First-principles data

When YNiRh (space group P-6m2) is calculated with LDA, the unit cell volume (3 atoms) is 51.67 Å³.
We ran r2SCAN on Hg₂Mg₂S₃Te (space group Cm, no. 8) and found that its unit cell volume is 427.0 Å³ and its number of atoms in the cell is 16.
When CdAg₃ intermetallic (space group Pm3̄m, no. 221) is calculated with r2SCAN, the unit cell volume is 72.02 Å³ and the number of atoms in the cell is 4.
When NaInS₂ (sodium indium sulfide) (space group R3̄m, no. 166) is calculated with r2SCAN, the unit cell volume (hexagonal axes, 12 atoms) is 250.8 Å³.
We ran r2SCAN on Li₂SrTiO₄ (lithium strontium titanium oxide) (space group I4̄2m, no. 121) and found that its unit cell volume (Z = 2) is 192.2 Å³ and its volume per atom is 12.01 Å³.
We ran MS0 on InAl₃P₂As₂ (space group Amm2, no. 38) and found that its unit cell volume is 368.5 Å³ and its number of formula units Z is 2.
We ran r2SCAN on Ca₂La₃Si₃O₁₃ (space group P6₃/m, no. 176) and found that its unit cell volume is 576.2 Å³, its number of formula units Z is 2 and its volume per atom is 13.72 Å³.
We ran r2SCAN on Cu₂ZnO₂ (copper zinc oxide) (space group I4/mmm, no. 139) and found that its unit cell volume is 353.8 Å³, its number of atoms in the cell is 20 and its volume per atom is 17.69 Å³.
We ran MACE-MPA-0 (machine-learned potential) on MgAl4 (space group I4/mmm) and found that its unit cell volume (10 atoms) is 175.5 Å³.
We ran SevenNet-0 (machine-learned potential) on ZrTi₅ intermetallic (space group Cmmm, no. 65) (remark: doubtful: it relaxed to a cell whose proportions differ from the given one's by over 8%) and found that its unit cell volume is 219.1 Å³ and its number of formula units Z is 2.
We ran PBE+D3(BJ) on 2H-SnS2 (space group P-3m1) and found that its unit cell volume is 67.64 Å³ and its number of formula units Z is 1.
When Zr₂CN (space group R3̄m, no. 166) is calculated with MACE-MPA-0 (machine-learned potential), the unit cell volume (hexagonal axes) is 151.2 Å³ and the number of formula units Z is 3.
When FeCoRuGe (iron cobalt ruthenium germanide) (space group P2₁/m, no. 11) is calculated with r2SCAN, the unit cell volume is 100.6 Å³, the number of formula units Z is 2 and the volume per atom is 12.58 Å³.
We ran r2SCAN+SOC on B2 VRu (space group Pm-3m) and found that its unit cell volume (2 atoms) is 26.63 Å³.
When α-iron(II) sulphate is calculated with PBE, the unit cell volume is 290.4 Å³ and the number of atoms in the cell is 24.
We ran r2SCAN on VTa₃B₄ (vanadium tantalum boride) (space group Pmm2, no. 25) and found that its unit cell volume is 85.98 Å³ and its number of formula units Z is 1.
When Na₂HfWO₆ (sodium hafnium tungsten oxide) (space group R3̄, no. 148) is calculated with HSE06, the unit cell volume (hexagonal axes) is 359.8 Å³, the number of atoms in the cell is 30 and the volume per atom is 11.99 Å³.
We ran MACE-MPA-0 (machine-learned potential) on Cr₄FeAl₆ intermetallic (space group Immm, no. 71) (remark: not the ground state) and found that its unit cell volume (Z = 2) is 310.4 Å³ and its volume per atom is 14.11 Å³.
When Rb₂K₄Te₃ (rubidium potassium telluride) (space group I4/mmm, no. 139) is calculated with r2SCAN, the unit cell volume is 859.1 Å³, the number of formula units Z is 2 and the volume per atom is 47.73 Å³.
We ran AM05 on Nb₆GaSn intermetallic (space group Pm3̄, no. 200) and found that its unit cell volume (8 atoms) is 141.0 Å³.
We ran r2SCAN on Be3In2O4 (space group Cmm2) and found that its unit cell volume is 1642 Å³ and its number of formula units Z is 16.
We ran PET-OMat-S (machine-learned potential) on CoNi (space group Pnma) and found that its unit cell volume (8 atoms) is 86.22 Å³.
When InGa₂BP₄ (space group Imm2, no. 44) is calculated with r2SCAN, the unit cell volume (32 atoms) is 615.6 Å³.
We ran r2SCAN+rVV10 on SbTeSe₄ (space group P2, no. 3) and found that its unit cell volume (12 atoms) is 342.0 Å³ and its volume per atom is 28.50 Å³.
We ran PBE on ordered Sn₀.₂₅Si₀.₇₅ (space group Cmcm, no. 63) and found that its unit cell volume is 380.9 Å³, its number of atoms in the cell is 16 and its volume per atom is 23.81 Å³.
We ran HSE06+D3 on lead disulfide (space group P3̄m1, no. 164) and found that its unit cell volume (3 atoms) is 68.49 Å³.
We ran r2SCAN+rVV10 on PdReCl₆ (palladium rhenium chloride) (space group R3̄, no. 148) and found that its unit cell volume (hexagonal axes, 24 atoms) is 511.4 Å³.
When InAl₃₁N₃₂ (indium aluminum nitride) (space group P4̄3m, no. 215) is calculated with r2SCAN, the unit cell volume is 676.5 Å³, the number of atoms in the cell is 64 and the volume per atom is 10.57 Å³.
We ran r2SCAN+U on triiron tetraoxide (space group Pm, no. 6) and found that its unit cell volume (Z = 4) is 302.1 Å³.
When Ru₄Ni₃PdP₄ (ruthenium nickel palladium phosphide) (space group P4̄3m, no. 215) is calculated with HSE06, the unit cell volume (Z = 1) is 155.3 Å³.
When Ga₃Al₂As₂P₃ (space group F222, no. 22) is calculated with PBEsol, the unit cell volume (40 atoms) is 849.1 Å³ and the volume per atom is 21.23 Å³.
When NaHoCdCl₆ (sodium holmium cadmium chloride) (space group P3̄1c, no. 163) is calculated with r2SCAN+rVV10, the unit cell volume is 466.9 Å³ and the number of formula units Z is 2.